compound & space group & method & result \\
\hline
zinc-blende InSb & F-43m & LDA & unit-cell volume 269.5 Å³; number of formula units Z 4 \\
Pt$_{2}$NiAl & P4/mmm & r2SCAN & unit-cell volume (Z = 1) 53.92 Å³; volume per atom 13.48 Å³ \\
NbW & Cmm2 & PBEsol & unit cell volume (Z = 6) 197.5 Å³ \\
SnBrCl & Pnma & r2SCAN+rVV10 & unit cell volume 340.7 Å³; number of atoms in the cell 12 \\
BaSrGeAs$_{2}$ & P2$_{1}$ & r2SCAN & unit cell volume 599.2 Å³; number of atoms in the cell 20; volume per atom 29.96 Å³ \\
SmV4Ni3O12 & C2/m & PBE+U & conventional cell volume 417.6 Å³; number of formula units Z 2 \\
Zn$_{3}$Sb$_{2}$P$_{4}$ & P$\bar{4}$3m & RPBE & conventional cell volume 224.7 Å³; number of atoms in the cell 9 \\
A15 trivanadium silicide & Pm$\bar{3}$n & PET-OMAD-S (machine-learned potential) & unit cell volume 100.1 Å³; number of atoms in the cell 8; volume per atom 12.52 Å³ \\
BaSrMgP$_{2}$ & Cm & r2SCAN & cell volume 577.6 Å³; number of atoms in the cell 20; volume per atom 28.88 Å³ \\
MgIn$_{2}$P$_{2}$ & R$\bar{3}$m & PET-OMat-S (machine-learned potential) & volume of the unit cell (hexagonal axes, Z = 3) 350.4 Å³ \\
yavapaiite-type BaZr(PO$_{4}$)$_{2}$ & - & r2SCAN & unit cell volume 361.0 Å³; number of atoms in the cell 24 \\
Sb & Im-3m & CHGNet 0.3.0 (machine-learned potential) & cell volume (2 atoms) 54.84 Å³ \\
LaAgZn & C2/m & r2SCAN & conventional cell volume 279.6 Å³; number of formula units Z 4 \\
AgAlSnS$_{4}$ & I$\bar{4}$ & PBEsol+D3(BJ) & cell volume V (14 atoms) 307.9 Å³ \\
FePtNi & P3m1 & PBEsol & cell volume V (Z = 1) 37.71 Å³ \\
ZrTiN$_{2}$ & C2 & r2SCAN+D3(BJ)-ATM & conventional cell volume (32 atoms) 345.1 Å³; volume per atom 10.79 Å³ \\
Cs$_{3}$Al$_{2}$H$_{3}$F$_{6}$ & P6$_{3}$/m & r2SCAN+rVV10 & unit cell volume (28 atoms) 695.0 Å³; volume per atom 24.82 Å³ \\
Ca$_{2}$BeN$_{2}$ & I4/mmm & r2SCAN & volume of the conventional unit cell 144.5 Å³; number of formula units Z 2 \\
Zn$_{2}$SSe & P3m1 & SevenNet-l3i5 (machine-learned potential) & volume of the conventional unit cell 87.92 Å³; number of atoms in the cell 4; volume per atom 21.98 Å³ \\
NiSnSb2 & P3m1 & r2SCAN & conventional cell volume 112.5 Å³; number of formula units Z 1 \\
cesium zirconium bromide (Cs$_{2}$ZrBr$_{6}$) & P$\bar{3}$m1 & r2SCAN+rVV10 & unit-cell volume 310.5 Å³; number of formula units Z 1 \\
CuAu-ordered Ga$_{2}$PAs & P$\bar{4}$m2 & r2SCAN & unit cell volume 85.86 Å³; number of formula units Z 1 \\
LaAcCoAlO$_{6}$ & F$\bar{4}$3m & r2SCAN & cell volume V (40 atoms) 447.2 Å³ \\
La$_{4}$FeSb$_{2}$Se$_{10}$ & Pbcm & PBE0 & volume of the conventional unit cell 1737 Å³; number of atoms in the cell 68 \\